Simulation summary

When rhombohedral Co2Fe2Ge (R-3m) is calculated with LDA, the magnetic moment is 7.53 μB/formula unit.
We ran r2SCAN on B11 AgTi (P4/nmm) and found that its magnetic moment is 0.00 μB/formula unit.
When fluorite-type SrCl2 (Fm-3m) is calculated with r2SCAN+rVV10, the magnetic moment is 0.00 μB/formula unit.
When hexagonal Be3Nb2Ni (P63/mmc) is calculated with r2SCAN, the magnetic moment is 1.3 μB/formula unit.
We ran LDA on tetragonal Co2HfIr2Tl2Zr (P-4m2) (remark: another spin order may be lower) and found that its magnetic moment is 1.86 μB/formula unit.
When trigonal O5V2 (P-3m1) is calculated with r2SCAN+U, the magnetic moment is 0.00 μB/formula unit.
When monoclinic Mo8Si15 (C2/m) is calculated with r2SCAN, the magnetic moment is 0.00 μB/formula unit.
When orthorhombic MgSnSrTe4 (I222) is calculated with r2SCAN+rVV10, the magnetic moment is 0.00 μB/formula unit.
We ran vdW-DF2 on hexagonal FeSn2Y6 (P-62m) and found that its magnetic moment is 0.40 μB/formula unit.
When orthorhombic AsLiMgO4 (Pnma) is calculated with r2SCAN+U, the magnetic moment is 0.00 μB/formula unit.
We ran revTPSS on rhombohedral HfN2Zr (R-3m) and found that its magnetic moment is 0.00 μB/formula unit.
When monoclinic B3Nb (C2/c) is calculated with r2SCAN, the magnetic moment is 0.00 μB/formula unit.